## Au$_{13}$Al$_5$ [C2/m]
r2SCAN meta-GGA results
nearest neighbours (Au–Al): 2.57 Å

## CdAl$_4$Sb$_4$S [R3m], p-type carriers
HSE06 + SOC results
highest power factor over relaxation time (300 K): 3.3 ×10¹⁰ W/(m K² s)
highest power factor over relaxation time (600 K): 9.3 ×10¹⁰ W/(m K² s)
highest power factor over relaxation time (900 K): 17 ×10¹⁰ W/(m K² s)

## CsRbPdH$_2$ [R3m]
RPA@r²SCAN results
energy of formation: -0.27 eV per atom

## SrNbF$_6$ [C2]
r²SCAN shifted to the HSE06 gap results
refractive index at 589 nm (at 16° from a): 1.48
refractive index at 589 nm (at 3° from b): 1.48
refractive index at 589 nm (at 17° from c): 1.50